First-principles data

DFT (r2SCAN) gives cubic Be<sub>8</sub>Cu<sub>7</sub>Rh in No. 221 a volume of the conventional unit cell (Z = 1) of 155.5 Å³ and a volume per atom of 9.720 Å³.

PET-MAD-S 1.6 (machine-learned potential) predicts that orthorhombic LiSi<sub>2</sub>P<sub>3</sub> in No. 44 has a volume of the conventional unit cell of 228.7 Å³, a number of formula units Z of 2 and a volume per atom of 19.06 Å³.

DFT (r2SCAN) gives rhombohedral Ga<sub>2</sub>In<sub>2</sub>P<sub>3</sub>Sb in No. 160 a volume of the conventional unit cell (hexagonal axes) of 603.0 Å³ and a number of formula units Z of 3.

DFT-PBEsol predicts that InAl3P2As2 in Amm2 has a volume of the conventional unit cell (16 atoms) of 365.2 Å³.

DFT (r2SCAN) gives ScInTa2O8 in Cm a volume of the conventional unit cell (24 atoms) of 307.5 Å³.

r²SCAN+rVV10 predicts that tetragonal InRu<sub>3</sub>Nb<sub>2</sub> in No. 123 has a volume of the conventional unit cell of 95.23 Å³, a number of atoms in the cell of 6 and a volume per atom of 15.87 Å³.

DFT-PBEsol predicts that orthorhombic VSeS in No. 74 has a volume of the conventional unit cell of 416.9 Å³ and a number of formula units Z of 8.

DFT (r2SCAN) predicts that monoclinic SnNi<sub>5</sub> in No. 12 has a volume of the conventional unit cell of 142.8 Å³ and a number of formula units Z of 2.

DFT-PBEsol gives tetragonal ordered Ti<sub>0.25</sub>Zr<sub>0.75</sub>N in No. 123 a volume of the conventional unit cell (8 atoms) of 90.13 Å³.

r²SCAN+rVV10 gives tetragonal LiPN<sub>2</sub> in No. 122 a volume of the conventional unit cell (16 atoms) of 147.7 Å³.

r²SCAN+U predicts that monoclinic VCu<sub>2</sub>O<sub>5</sub> in No. 12 has a volume of the conventional unit cell of 415.0 Å³ and a number of atoms in the cell of 32.

DFT-PBEsol predicts that orthorhombic Pd<sub>3</sub>TaTe in No. 38 has a volume of the conventional unit cell (20 atoms) of 369.0 Å³.